Calculations on BaSr₂Cu₆Al₃ [#164] with r2SCAN, for the best-conducting or the mean polarisation (remark: above a zero of ε1 at 3.14 eV that is too damped to count) yield a lowest plasmon excitation energy (polarization-averaged or polarized along the best-conducting direction) of 10.73 eV.
With r2SCAN, for the best-conducting or the mean polarisation, we obtain for CaAlSi [#194] (remark: above a zero of ε1 at 0.94 eV that is too damped to count) a lowest plasmon excitation energy (polarization-averaged or polarized along the best-conducting direction) of 1.52 eV.